Calculated properties

Li<sub>2</sub>Mg<sub>2</sub>NiIrSn<sub>2</sub> (space group P-4m2, tetragonal)
functional: DFT (r2SCAN)
small-sphere absorption in water over the 400–700 nm range: 22 μm²/μm³
small-sphere absorption in water over the 700–1350 nm range: 9.8 μm²/μm³

intermetallic Ba<sub>2</sub>MgIn (space group Imm2, orthorhombic)
functional: DFT (r2SCAN)
plasma energy: 2.82 eV
Fermi velocity v<sub>F</sub> (rms): 4.76 ×10⁵ m/s
figure of merit ρ<sub>0λ</sub>: 31.9 ×10⁻¹⁶ Ω m²
smallest intraband plasma frequency: 1.78 eV
largest principal value of ω<sub>p</sub>: 3.90 eV
best-axis ρλ: 19.0 ×10⁻¹⁶ Ω m²

niobium titanium carbide (NbTi<sub>5</sub>C<sub>6</sub>) (space group P-3m1, trigonal), +3% [0001] uniaxial strain
functional: PET-MAD-S 1.6 (machine-learned potential)
strain-induced change in total energy: 11.30 meV/atom
σ (uniaxial, tension positive): 11.87 GPa

cubic diamond (C), C<sub>i</sub>, at the allowed chemical potentials that minimize its formation energy
functional: r2SCAN with HSE06 band edges
formation energy (E<sub>F</sub> = E<sub>g</sub>/2): 12.19 eV

lithium chromium titanium oxide (Li<sub>4</sub>CrTiO<sub>6</sub>) (space group C2, monoclinic)
functional: r2SCAN+U
ΔE<sub>f</sub>: -2.5 eV atom⁻¹

crystalline Zr<sub>3</sub>HfN<sub>4</sub> gate on a-ZrO<sub>2</sub>
functional: DFT (r2SCAN)
remark: a learned potential made the glass
Φ<sub>m</sub> of the separated electrode: 2.323 eV
unrelaxed work of adhesion: 2.600 J/m2

barium praseodymium ruthenium oxide (Ba<sub>2</sub>PrRuO<sub>6</sub>) (space group C2/m, monoclinic), at T = 300 K
functional: DFT (r2SCAN)
cutoff frequency for 50% of the phonon heat transport: 90 1/cm
cutoff frequency for 90% of the phonon heat transport: 332 1/cm

intermetallic MgPdZn<sub>2</sub>Ga (space group Cmcm, orthorhombic)
functional: DFT (r2SCAN)
ρλ along the worst axis: 16.5 ×10⁻¹⁶ Ω m²

Na3MnCr3Se8 (space group R-3m)
functional: DFT (r2SCAN)
net spin moment: 0.8 Bohr magnetons per atom

Cu3Ni(OH)6Cl2 (space group R-3m)
functional: r2SCAN+U
distance to the convex hull: 0.0 meV/atom
mass density: 3.75 g/cm^3

SrB<sub>5</sub>O<sub>7</sub>F<sub>3</sub> (space group Cmc2<sub>1</sub>, orthorhombic), at T = 300 K
functional: DFT (r2SCAN)
median group velocity of heat-carrying phonons: 2.4 km s⁻¹

lanthanum copper oxide (La<sub>3</sub>CuO<sub>6</sub>) (space group P2/m, monoclinic), (110) facet, 12.6 Å thin film
functional: r2SCAN+D3(BJ)-ATM
surface ionization energy: 5.4 eV

sodium samarium bromide (Na<sub>3</sub>SmBr<sub>6</sub>) (space group R-3, rhombohedral)
functional: r2SCAN+rVV10
remark: 4f levels left out
distance to the convex hull: 38 meV/atom
mass density: 3.75 g/cm^3

HfNb<sub>6</sub>C<sub>2</sub>N<sub>5</sub> (space group Imm2, orthorhombic)
functional: TM
ΔE<sub>f</sub>: -1.1 eV atom⁻¹

Ba<sub>2</sub>CaCuGa<sub>2</sub>F<sub>14</sub> (space group C2/c, monoclinic)
functional: DFT (r2SCAN)
Ba RMS displacement per axis at 0 K: 0.039 angstrom
Ca RMS displacement per axis at 0 K: 0.048 angstrom
Cu RMS displacement per axis at 0 K: 0.043 angstrom
Ga RMS displacement per axis at 0 K: 0.039 angstrom
F RMS displacement per axis at 0 K: 0.065 angstrom

intermetallic La<sub>6</sub>PdAl<sub>2</sub> (space group P-62m, hexagonal)
functional: DFT (r2SCAN)
average Bader volume per La atom: 29.2 Å³
average Bader volume per Pd atom: 29.8 Å³
average Bader volume per Al atom: 34.7 Å³

intermetallic HfZr<sub>8</sub> (space group I4/mmm, tetragonal)
functional: DFT (r2SCAN)
electron count per formula unit in the interstitial region: 0.02

USiSe (space group I4/mmm, tetragonal)
functional: DFT (r2SCAN)
net spin moment: 0.7 Bohr magnetons per atom

Fe<sub>5</sub>Sb<sub>2</sub>Te<sub>2</sub> (space group P4<sub>2</sub>/m, tetragonal)
functional: DFT (r2SCAN)
largest atomic magnetic moment: 2.89 Bohr magnetons
net magnetization: 0.87 T
magnitude of the spin polarization at the Fermi level: 1 %
E(lowest non-FM order) − E(FM): 16 meV per magnetic atom

hafnium titanium telluride (HfTi<sub>2</sub>Te<sub>4</sub>) (space group C2/m, monoclinic)
functional: r2SCAN+rVV10
remark: metallic, and in good metals electrons carry most of the heat
B/G: 1.42
longitudinal speed of sound: 3.85 km s⁻¹
transverse acoustic velocity: 2.32 km s⁻¹
average speed of sound: 2.57 km s⁻¹
θ<sub>Debye</sub>: 260 K
theoretical minimum κ<sub>L</sub>: 0.55 W m-1 K-1

Ama2 Sr2GeSe4(010) on Cmcm Ta3N5(001)
functional: r2SCAN+rVV10
work of separation: 0.864 J/m2
shortest nearest-neighbor distance across the interface: 2.53 angstrom
interface dipole potential: -0.596 eV

niobium nickel carbide (Nb<sub>4</sub>Ni<sub>2</sub>C) (space group Fd-3m, cubic)
functional: DFT (r2SCAN)
interband imaginary permittivity ε″ at 0.5 eV: 70
interband imaginary permittivity ε″ at 0.75 eV: 53
interband imaginary permittivity ε″ at 1 eV: 43
interband imaginary permittivity ε″ at 1.25 eV: 34
interband imaginary permittivity ε″ at 1.5 eV: 30
interband imaginary permittivity ε″ at 2 eV: 23

lead zirconium oxide (PbZrO<sub>3</sub>) (space group Cm, monoclinic)
functional: DFT (r2SCAN)
distance to the convex hull: 38 meV/atom
cohesive energy per atom: 6.11 eV atom⁻¹
mass density: 7.89 g/cm^3
heat of formation with spin-orbit effects included: -2.645 eV atom⁻¹
measured: PbZrO3 (Pbam): density 8.3 g/cm³

intermetallic Pd<sub>2</sub>Au<sub>4</sub>Bi<sub>3</sub> (space group C2/m, monoclinic)
functional: DFT (r2SCAN)
small-sphere absorption in water over the 400–700 nm range: 13 μm²/μm³
small-sphere absorption in water over the 700–1350 nm range: 4.9 μm²/μm³